* tetragonal CoY5Te4 [I4/m, No. 87]: r2SCAN+rVV10 unit-cell volume (20 atoms) 567.0 Å³
* monoclinic CdMgTe2 [Cm, No. 8]: SevenNet-l3i5 (machine-learned potential) cell volume V 1135 Å³, number of formula units Z 8
* orthorhombic Ni5CuAl6 [Immm, No. 71]: BEEF-vdW unit cell volume (24 atoms) 347.4 Å³, volume per atom 14.48 Å³
* rhombohedral PtSrBaSi [R3m, No. 160]: HSE06 cell volume (hexagonal axes, 12 atoms) 422.2 Å³
* orthorhombic Yb4SiSe3 [Fmmm, No. 69]: PET-OMat-S (machine-learned potential) volume of the unit cell 731.1 Å³, number of atoms in the cell 32, volume per atom 22.85 Å³
* cubic Rb3SbSe4 [I-43m, No. 217]: r2SCAN+rVV10 conventional cell volume (16 atoms) 555.4 Å³
* WReS2Te2 [P-6m2]: rev-vdW-DF2 volume of the unit cell 129.8 Å³, number of formula units Z 1, volume per atom 21.63 Å³
* monoclinic MoW2Nb [P2/m, No. 10]: PBEsol volume of the conventional unit cell (4 atoms) 63.93 Å³
* Ga2AlN2Sb [P3m1]: PBEsol cell volume 96.36 Å³, number of formula units Z 1
* Ta2C [Pbcn]: WC unit cell volume (Z = 4) 163.7 Å³
* orthorhombic NbTaK2O6 [Pmm2, No. 25]: PBE volume of the unit cell 132.2 Å³, number of atoms in the cell 10
* zincblende ZnTe: r2SCAN+rVV10 unit cell volume 225.0 Å³, number of formula units Z 4, volume per atom 28.13 Å³
* rhombohedral SnSb2Se2Te2 [R3m, No. 160]: PBE+D3(BJ) conventional cell volume (hexagonal axes, 21 atoms) 605.9 Å³
* tetragonal Ni4Co3Mn3 [P4mm, No. 99]: MACE-MPA-0 (machine-learned potential) unit cell volume 114.7 Å³, number of atoms in the cell 10, volume per atom 11.47 Å³
* orthorhombic Ga2CuAg [Pmm2, No. 25]: PET-OMAD-S (machine-learned potential) unit cell volume 60.70 Å³, number of atoms in the cell 4
* tetragonal NiFeV2Ge2 [P-4m2, No. 115]: r²SCAN unit cell volume (6 atoms) 82.86 Å³, volume per atom 13.81 Å³
* orthorhombic V2ZnO6 [Pbcn, No. 60]: r2SCAN+rVV10 volume of the conventional unit cell (36 atoms) 357.1 Å³, volume per atom 9.920 Å³
* EuZn2As2 [P-3m1]: MACE-MPA-0 (machine-learned potential) unit cell volume 110.4 Å³, number of atoms in the cell 5
* L12 Pd3Sn [Pm-3m]: r²SCAN conventional cell volume 64.04 Å³, number of atoms in the cell 4
* rhombohedral GaPd2La [R-3m, No. 166]: PBEsol unit cell volume (hexagonal axes, Z = 3) 240.8 Å³, volume per atom 20.06 Å³
* Y4N2S2Se [C2/m]: PET-OMat-S (machine-learned potential) unit-cell volume 395.4 Å³, number of atoms in the cell 18
* monoclinic SnTiSi [Pm, No. 6]: r²SCAN volume of the unit cell (Z = 26) 1726 Å³
* orthorhombic NiCuSeTe [Pmm2, No. 25]: rev-vdW-DF2 unit cell volume 78.44 Å³, number of atoms in the cell 4, volume per atom 19.61 Å³
* orthorhombic Ni2Y7TeSe [Imm2, No. 44]: HISS unit cell volume (22 atoms) 566.8 Å³